Cr₂O₆Pt (#58) (calculated at 300 K) was studied in r2SCAN+U, where its median mean free path (MFP) of heat-conducting phonons equals 130 nm, its median velocity of the phonons responsible for heat conduction equals 3.3 km/s and its τ_median of heat-conducting phonons equals 33 ps.

IMg₂Na₂O₆ (#12) was studied in HSE06, where its calculated bandgap equals 0.73 eV.

Within r²SCAN, FeHf₄P (#124) is found to have a Hf atomic magnetic moment μ(Hf) of -0.14 μ_B and a Fe atomic magnetic moment μ(Fe) of 1.98 μ_B.

Within r2SCAN with HSE06 band edges, F on S's site in AgPS (Pnma) (in the growth that favours it most) is found to have a defect formation enthalpy with the Fermi energy at midgap of 1.15 eV.

Within r2SCAN+rVV10, AgKTe₃U (#63) is found to have a net spin moment of 0.00 μB/atom.

Cu₂S₂SeSi (#44) was studied in HSE06, where its calculated smallest direct gap equals 1.34 eV and its calculated electronic band gap Eg with SOC included equals 1.26 eV.

AlPt₂Y (#194) was studied in r²SCAN, where its D_calc equals 11.27 g/cc, its formation energy ΔEcp relative to the most competing phases equals 18 meV per atom, its E_coh per atom equals 6.03 eV atom⁻¹ and its Fermi-level density of states equals 0.49 per eV per atom.

R32 Ni3Se2(01-12) on F-43m InP(110) was studied in r2SCAN+rVV10, where its minimum atom–atom distance between film and substrate equals 2.24 Å and its dipole potential step across the interface equals 0.26 eV.

Kr (krypton) (#225) was studied in HSE06+BSE, where its exciton binding energy (lowest direct state) equals 2.047 eV, its E_opt (first bright exciton) equals 6.600 eV, its onset energy of strong light absorption (abs. coeff. 10/μm) equals 6.369 eV, its R at 589 nm equals 3.656 % and its n at 589 nm equals 1.473. When Kr (fcc, Fm-3m) is measured, the exciton binding energy is 1.53 eV (Wannier series Rydberg from n>1 states; n=1 exciton deviates, exciton series spectra). When Kr (solid, Fm-3m) is measured, the refractive index is 1.346 (at 546.1 nm, solid at the triple point).

Within r2SCAN on a learned potential's paths, interstitial Ge (Geᵢ) diffusion in CuAl2-type iron digermanide (path: the easiest) is found to have a migration energy ΔEm of 0.06 eV.

Within r²SCAN, InSb₃Ti₂ (#115) is found to have an elastic modulus c11 of 151 GPa, an elastic modulus c12 of 60.3 GPa, an elastic modulus c13 of 47.6 GPa, an elastic modulus c33 of 170 GPa, an elastic modulus c44 of 38.1 GPa and an elastic modulus c66 of 88.2 GPa.

Within r2SCAN with HSE06 band edges, an interstitial H atom in Ba₄O₉Ta₂ (#176) (under the most favorable growth conditions for the defect) is found to have a defect formation enthalpy with the Fermi energy at midgap of 0.95 eV.

CoNiAl2 (Fm-3m) was studied in r²SCAN, where its formation enthalpy equals -0.61 eV atom⁻¹.

Within HSE06, Ge₂Sc₆Se₃Sn (#12) is found to have a calculated bandgap of 0.00 eV.

Within HSE06, F₂Na (#58) is found to have a formation enthalpy of -1.80 eV atom⁻¹.

Co₁₅Fe₂Zr₂ (#166) was studied in r²SCAN, where its PDOS(EF) of zirconium 4d orbitals per eV per atom of Zr equals 0.76, its PDOS(EF) of iron 3d orbitals per eV per atom of Fe equals 0.49 and its PDOS(EF) of cobalt 3d orbitals per eV per atom of Co equals 0.68.